Crystal & Symmetry & System & Method & ΔE_f [eV atom⁻¹] & measured \\
\hline
Ta3Ga & Pm-3n & no spin & r2SCAN & -0.13 & - \\
ordered Nb0.25Ta0.75O2 & Cm & - & PBEsol & -2.60 & - \\
AcC6 & P6/mmm & - & r2SCAN & -0.12 & - \\
Na2O3Si & Cmc2_1 & non-spin-polarized & r2SCAN & -2.56 & Na2O3Si (Cmc21): formation enthalpy -1561.4 kJ/mol (single crystal, 298.15 K, solution calorimetry) \\
BiCu2I5 & Cm & - & r2SCAN+rVV10 & -0.31 & - \\
CoO4Ta & P2/c & - & r2SCAN & -2.30 & - \\
Cs4Se14Zr3 & C2/c & - & r2SCAN+rVV10 & -1.23 & - \\
MgSnP & P4/nmm & - & r2SCAN & -0.31 & - \\